Calculated properties

Mg<sub>2</sub>IrIn (space group #194) was studied in r2SCAN, where its volume equals 19 Å³/atom.
Ta<sub>2</sub>W<sub>5</sub> (space group #166) was studied in OFR2, where its volume equals 16 Å³/atom.
Within MACE-MPA-0 (machine-learned potential), TeSe<sub>3</sub>O<sub>8</sub> (space group #5) is found to have a volume of 16 Å³/atom.
Within PBEsol, Fe3Co3Pt2 (space group Pmm2) (1 + 1 superlattice) is found to have a volume of 12 Å³/atom.
CTe<sub>2</sub> (carbon ditelluride) (space group #136) (at a pressure of 0.5 GPa) was studied in HSE06+D3, where its volume equals 36 Å³/atom.
Within r2SCAN, Sr<sub>2</sub>RuO<sub>5</sub> (space group #5) is found to have a volume of 13 Å³/atom.
Ni3CuBe2 (space group P4/mmm) was studied in r2SCAN, where its volume equals 9 Å³/atom.
Within PBEsol, Ir<sub>2</sub>Pt (space group #164) is found to have a volume of 14 Å³/atom.